Task: estimate the r²SCAN result for Sr5Pd4 (C2/m).
Answer: mean Bader basin volume V_Bader of Sr 23.6 Å3 and mean Bader basin volume V_Bader of Pd 38.3 Å3

Task: estimate the r2SCAN+U result for FeNb3(PO4)6 (No. 146).
Answer: mean Bader basin volume V_Bader of Fe 7.3 Å3, mean Bader basin volume V_Bader of Nb 8.8 Å3, mean Bader basin volume V_Bader of P 2.8 Å3 and mean Bader basin volume V_Bader of O 16.4 Å3

Task: estimate the r2SCAN+U result for Rb2LiVF6 (Fm-3m).
Answer: mean Bader basin volume V_Bader of Rb 21.6 Å3, mean Bader basin volume V_Bader of Li 3.4 Å3, mean Bader basin volume V_Bader of V 7.7 Å3 and mean Bader basin volume V_Bader of F 14.0 Å3

Q: What does r2SCAN+rVV10 give for C14H16N4S2Si (No. 2)?
A: The mean Bader basin volume V_Bader of N is 12.2 Å3, the mean Bader basin volume V_Bader of H is 6.8 Å3, the mean Bader basin volume V_Bader of Si is 4.2 Å3, the mean Bader basin volume V_Bader of C is 10.5 Å3 and the mean Bader basin volume V_Bader of S is 32.2 Å3.

Task: estimate the r2SCAN+rVV10 result for Sr4CaY3Te8 (R-3m).
Answer: mean Bader basin volume V_Bader of Sr 20.2 Å3, mean Bader basin volume V_Bader of Ca 14.6 Å3, mean Bader basin volume V_Bader of Y 17.6 Å3 and mean Bader basin volume V_Bader of Te 46.9 Å3

Q: What does r2SCAN+rVV10 give for PdZrTe2 (No. 156)?
A: The mean Bader basin volume V_Bader of Pd is 20.2 Å3, the mean Bader basin volume V_Bader of Zr is 15.0 Å3 and the mean Bader basin volume V_Bader of Te is 38.4 Å3.

Q: What does r²SCAN give for LaScTeO6 (P-31c)?
A: The mean Bader basin volume V_Bader of La is 19.4 Å3, the mean Bader basin volume V_Bader of Sc is 8.4 Å3, the mean Bader basin volume V_Bader of Te is 8.4 Å3 and the mean Bader basin volume V_Bader of O is 15.1 Å3.

Q: What does r²SCAN give for MnNiPd2 (No. 123)?
A: The mean Bader basin volume V_Bader of Mn is 10.5 Å3, the mean Bader basin volume V_Bader of Ni is 11.9 Å3 and the mean Bader basin volume V_Bader of Pd is 16.2 Å3.

Task: estimate the r2SCAN+rVV10 result for Cs2TeS2 (No. 36).
Answer: mean Bader basin volume V_Bader of Cs 37.6 Å3, mean Bader basin volume V_Bader of Te 35.6 Å3 and mean Bader basin volume V_Bader of S 33.5 Å3

Q: What does r²SCAN give for Cu2Au5Zn (I4/mmm)?
A: The mean Bader basin volume V_Bader of Cu is 11.6 Å3, the mean Bader basin volume V_Bader of Au is 18.1 Å3 and the mean Bader basin volume V_Bader of Zn is 12.0 Å3.

Q: What does r2SCAN+rVV10 give for RbCuCl4 (No. 14)?
A: The mean Bader basin volume V_Bader of Rb is 26.6 Å3, the mean Bader basin volume V_Bader of Cu is 12.7 Å3 and the mean Bader basin volume V_Bader of Cl is 30.1 Å3.

Task: estimate the r²SCAN result for neodymium ruthenate (Nd2Ru2O7) (No. 227).
Answer: mean Bader basin volume V_Bader of Nd 15.7 Å3, mean Bader basin volume V_Bader of Ru 11.3 Å3 and mean Bader basin volume V_Bader of O 12.3 Å3